Simulation summary

- K2H2C(CO3) (space group Cmcm): r²SCAN+rVV10 (remark: with most of the surface rearranged) area-weighted mean surface energy from the Wulff construction 0.36 J m⁻², relative area of the most exposed facet family in the Wulff construction 46 %, flatness of the equilibrium crystal shape 1.19, equilibrium crystal shape (ECS) elongation 1.05, equilibrium morphology sphericity 0.87, nanoparticle formation energy (size 5 nm) -1.273 eV/atom
- tungsten mononitride (space group Pm3̄m): r2SCAN area-weighted mean surface energy from the Wulff construction 2.38 J m⁻², relative area of the most exposed facet family in the Wulff construction 44 %, flatness of the equilibrium crystal shape 1, equilibrium crystal shape (ECS) elongation 1, equilibrium morphology sphericity 0.94, nanoparticle formation energy (size 5 nm) -0.264 eV/atom
- INdO (space group P4/nmm), face: (0 0 1): r²SCAN+rVV10 area-weighted mean surface energy from the Wulff construction 0.32 J m⁻², relative area of the most exposed facet family in the Wulff construction 74 %, flatness of the equilibrium crystal shape 6.41, equilibrium crystal shape (ECS) elongation 1, equilibrium morphology sphericity 0.57, nanoparticle formation energy (size 5 nm) -2.882 eV/atom
- Ni₈O₉ (space group R3̄m), face: (0 0 1): r²SCAN+U+rVV10 area-weighted mean surface energy from the Wulff construction 1.37 J m⁻², flatness of the equilibrium crystal shape 1.05, equilibrium crystal shape (ECS) elongation 1, equilibrium morphology sphericity 0.83, nanoparticle formation energy (size 5 nm) -1.021 eV/atom, proportion of the equilibrium crystal habit covered by {001} faces 6 %